DFT results

compound & symmetry & case & functional & remark & result \\
\hline
orthorhombic SrCaSn & Pnma, no. 62 & strontium vacancy (V_Sr) & hybrid DFT (HSE06) & - & trap level E_t − E_v (0/-1) 0.01 eV; trap depth E_c − E_t (0/-1) 0.66 eV; trap level E_t − E_v (-1/-2) 0.05 eV; trap depth E_c − E_t (-1/-2) 0.62 eV \\
4H-silicon carbide & - & magnesium-magnesium pair (Mg_Si–Mg_Si) & DFT (r2SCAN) & Mg_Si–Mg_Si(-4) may not be converged; Mg_Si–Mg_Si can rearrange into a lower defect & trap level E_t − E_v (-3/-4) 2.28 eV \\
triclinic NaPr(SeO4)2 & P-1, no. 2 & magnesium-on-sodium substitution (Mg_Na) & hybrid DFT (HSE06) & 4f levels left out & trap level E_t − E_v (+1/-1) 3.54 eV; trap depth E_c − E_t (+1/-1) 2.24 eV \\
orthorhombic lithium orthogermanate & Cmcm, no. 63 & chlorine-on-oxygen substitution (Cl_O), site 8f at 0 0.2 0.51 & hybrid DFT (HSE06) & further charges may be stable & trap level E_t − E_v (+1/-1) 4.48 eV; trap depth E_c − E_t (+1/-1) 1.71 eV \\
HZO & Pc, no. 7 & strontium-strontium pair (Sr_Hf–Sr_Hf), an ordered alloy & DFT (r2SCAN) & Sr_Hf–Sr_Hf(-4) can rearrange into a lower defect & trap level E_t − E_v (-2/-4) 0.86 eV \\
tetragonal MgHgCd2Se4 & I-42m, no. 121 & fluorine-on-selenium substitution (F_Se) & hybrid DFT (HSE06) & - & trap level E_t − E_v (+1/0) 1.59 eV; trap depth E_c − E_t (+1/0) 0.01 eV \\
monoclinic hafnium oxide & P2_1/c, no. 14 & magnesium-silicon pair (Mg_Hf–Si_Hf) & DFT (r2SCAN) & the host may rearrange around Mg_Hf–Si_Hf(+1); a lower state of Mg_Hf–Si_Hf(+1) may be missing; the host may rearrange around Mg_Hf–Si_Hf(0) & trap level E_t − E_v (+1/0) 0.08 eV \\
Sm(IO3)3 & P21/c & S on O's site, site 4e at 0.36 0.66 0.05 & DD-RSH-CAM & 4f levels left out & trap level E_t − E_v (+4/+3) 1.74 eV; trap depth E_c − E_t (+4/+3) 4.72 eV; trap level E_t − E_v (+3/+2) 2.40 eV; trap depth E_c − E_t (+3/+2) 4.06 eV; trap level E_t − E_v (+2/+1) 2.57 eV; trap depth E_c − E_t (+2/+1) 3.89 eV \\
cubic carbon & Fd-3m, no. 227 & germanium-tin pair (Ge_C–Sn_C) & DFT (r2SCAN) & Ge_C–Sn_C(+2) may not be converged; Ge_C–Sn_C(+1) may not be converged & trap level E_t − E_v (+2/+1) -0.02 eV \\
defect chalcopyrite HgAl2Se4 & - & antisite selenium on the aluminum sublattice (Se_Al), site 2b at 0 0 0.5 & r2SCAN with HSE06 band edges & further charges may be stable & trap level E_t − E_v (+1/0) 1.23 eV; trap depth E_c − E_t (+1/0) 1.18 eV; trap level E_t − E_v (0/-1) 1.62 eV; trap depth E_c − E_t (0/-1) 0.79 eV \\
orthorhombic Mg2InPN4 & Pmn2_1, no. 31 & zinc-on-indium substitution (Zn_In) & hybrid DFT (HSE06) & further charges may be stable & trap level E_t − E_v (0/-1) 0.53 eV; trap depth E_c − E_t (0/-1) 2.68 eV \\
AgBi2InS5 & Cmc21 & In on Bi's site, site 4a at 0 0.35 0.28 & r2SCAN with HSE06 band edges & further charges may be stable & trap level E_t − E_v (0/-1) 1.04 eV; trap depth E_c − E_t (0/-1) 0.82 eV; trap level E_t − E_v (-1/-2) 1.13 eV; trap depth E_c − E_t (-1/-2) 0.73 eV \\
chalcopyrite CuBS2 & - & antisite boron on the sulfur sublattice (B_S) & hybrid DFT (HSE06) & further charges may be stable & trap level E_t − E_v (0/-1) 0.97 eV; trap depth E_c − E_t (0/-1) 1.79 eV; trap level E_t − E_v (-1/-3) 2.46 eV; trap depth E_c − E_t (-1/-3) 0.31 eV \\
clinoenstatite-type magnesium metagermanate & - & interstitial germanium (Ge_i) & DD-RSH-CAM & further charges may be stable & trap level E_t − E_v (+4/+2) 3.15 eV; trap depth E_c − E_t (+4/+2) 3.48 eV; trap level E_t − E_v (+2/0) 4.67 eV; trap depth E_c − E_t (+2/0) 1.97 eV \\
β-silicon nitride & - & boron-vacancy pair (B_Si–V_N) & DFT (r2SCAN) & B_Si–v_N(-2) has rearranged away from the named sites & trap level E_t − E_v (0/-2) 4.05 eV \\
olivine-type Ca2SiSe4 & - & antisite silicon on the selenium sublattice (Si_Se), site 8d at 0.17 0.54 0.26 & r2SCAN+rVV10 with HSE06 band edges & further charges may be stable & trap level E_t − E_v (+4/+2) 0.43 eV; trap depth E_c − E_t (+4/+2) 3.02 eV; trap level E_t − E_v (+2/+1) 0.91 eV; trap depth E_c − E_t (+2/+1) 2.54 eV; trap level E_t − E_v (+1/0) 1.33 eV; trap depth E_c − E_t (+1/0) 2.12 eV \\